First-principles data

AlGa intermetallic in No. 38, 3/3 superlattice
functional: r²SCAN
atomic volume: 18 Å³ per atom

Na3Ag2SbO6 in No. 12
functional: r²SCAN
atomic volume: 13 Å³ per atom

NiCu5 intermetallic in No. 65, at p = 10 GPa
functional: MEAM (force field)
atomic volume: 11 Å³ per atom

In2TeSe2 in No. 109
functional: r2SCAN+rVV10
atomic volume: 34 Å³ per atom